First-principles data

1. KBiS₂ (R3̄m, no. 166), sulfur vacancy: r²SCAN+rVV10 with HSE06 band edges (remark: further charges may be stable) emission linewidth at 300 K for hole capture by the 0 charge state 0.40 eV
2. Ca3Al2O6 (I4/mmm), interstitial Ca: r²SCAN with HSE06 band edges (remark: further charges may be stable) emission linewidth at 300 K for hole capture by the +1 charge state 0.78 eV
3. cubic CdTe, substitutional arsenic on the tellurium site: DD-RSH-CAM (remark: further charges may be stable) emission FWHM at 300 K for electron capture in charge state 0 0.27 eV
4. KIO4 (I41/a), O vacancy: r²SCAN with HSE06 band edges (remark: further charges may be stable) emission FWHM at 300 K for electron capture in charge state +1 0.49 eV
5. Ca(N₃)₂ (Fddd, no. 70), substitutional carbon on the nitrogen site, 16g site at (0.12, 0.12, 0.5): r²SCAN with HSE06 band edges (remark: further charges may be stable) emission FWHM at 300 K for electron capture in charge state 0 0.58 eV
6. δ′-SrSiO3 (P21/c), O vacancy, site 4e at 0.4 0.63 0.55: r²SCAN with HSE06 band edges (remark: further charges may be stable) emission FWHM at 300 K for electron capture in charge state +1 0.82 eV
7. Dy2O3 (P-3m1), Ca on Dy's site: r²SCAN with HSE06 band edges emission FWHM at 300 K for electron capture in charge state 0 0.61 eV
8. Ag₂CdSiSe₂S₂ (C2, no. 5), selenium vacancy: r²SCAN with HSE06 band edges emission linewidth at 300 K for hole capture by the +1 charge state 0.39 eV
9. CaSi(BO₃)₂ (R3̄, no. 148), substitutional lanthanum on the calcium site: r²SCAN with HSE06 band edges emission linewidth at 300 K for hole capture by the 0 charge state 1.05 eV
10. Mg₂Si₂AsP₃ (C2, no. 5), substitutional niobium on the silicon site: r²SCAN with HSE06 band edges emission FWHM at 300 K for electron capture in charge state +1 0.21 eV
11. Sr₂GaNbO₆ (I4/m, no. 87), strontium vacancy: r²SCAN with HSE06 band edges (remark: further charges may be stable) emission FWHM at 300 K for electron capture in charge state -1 0.67 eV
12. CaMg₃(CO₃)₄ (R32, no. 155), substitutional aluminum on the magnesium site: r²SCAN with HSE06 band edges emission linewidth at 300 K for hole capture by the 0 charge state 1.20 eV